First-principles data

compound & space group & theory & remark & result \\
\hline
rhombohedral Ti2NaS4 & R-3m, No. 166 & r2SCAN & - & magnetic moment 0.99 μB/formula unit \\
monoclinic Mo2Nb3IrTe8 & Cm, No. 8 & r2SCAN+rVV10 & - & magnetic moment 0.13 μB/formula unit \\
Rb8Na16Sb8TeSe31 & Cm & HSEsol & - & total spin moment 0.00 μB per formula unit \\
hexagonal Co3PtGe2 & P-6m2, No. 187 & PBEsol+SOC & another spin order may be lower & magnetic moment 1.82 μB/formula unit \\
orthorhombic Al4GaCuW2 & P2221, No. 17 & r2SCAN & - & magnetic moment per formula unit 0.00 μB \\
tetragonal Ni2NbZrGe4 & P4mm, No. 99 & r2SCAN & - & net magnetic moment 1.32 μB/formula unit \\
hexagonal La3RbTe4 & P63/mmc, No. 194 & r2SCAN+rVV10 & - & net magnetic moment 0.00 μB/formula unit \\
orthorhombic Li2SiTe3 & Cmc21, No. 36 & r2SCAN+rVV10 & - & magnetic moment per formula unit 0.00 μB \\
monoclinic InMg2CuSe4 & Cm, No. 8 & r2SCAN+rVV10 & - & magnetic moment 0.00 μB per formula unit \\
CuInCr4Te8 & F-43m & r2SCAN & - & magnetic moment 11.96 μB/formula unit \\
monoclinic V2CoCuO7 & C2, No. 5 & r2SCAN & - & total magnetic moment per formula unit 0.00 μB \\
tetragonal ZrGeTe & P4/nmm, No. 129 & LDA & - & magnetic moment per formula unit 0.00 μB \\
monoclinic Ni3Fe2Mn & C2/m, No. 12 & PBE & another spin order may be lower & net moment 9.19 μB/formula unit \\
monoclinic CoTi4Se8 & C2/m, No. 12 & PBEsol & - & net magnetic moment 0.93 μB/formula unit \\
TiScBr6 & R-3 & rVV10 & another spin order may be lower & total magnetic moment 1.00 μB per formula unit \\
rhombohedral VTiO3 & R-3, No. 148 & r2SCAN & - & total spin moment per formula unit 0.00 μB \\
monoclinic Al8Ga2V & C2/m, No. 12 & r2SCAN & - & magnetic moment per formula unit 0.00 μB \\
rhombohedral Mn23W6 & R-3m, No. 166 & r2SCAN & - & total magnetic moment per formula unit 5.31 μB \\
hexagonal Cu5NaS3 & P6322, No. 182 & r2SCAN+rVV10 & - & total magnetic moment 0.00 μB per formula unit \\
tetragonal sodium gallate (NaGaO2) & I-42d, No. 122 & HSE06 & - & net moment 0.00 μB/formula unit \\
tetragonal Ni2LaP2 & I4/mmm, No. 139 & r2SCAN & - & total magnetic moment 0.00 μB per formula unit \\
UFeNiSi2 & P4/nmm & r2SCAN & - & net magnetic moment 0.00 μB per formula unit \\
Cs2Li2Cu2Te3 & I-4m2 & HSE06+D3 & - & net moment 0.00 μB/formula unit \\
Cs2HgP & R-3m & r2SCAN+rVV10 & - & total magnetic moment 0.00 μB per formula unit \\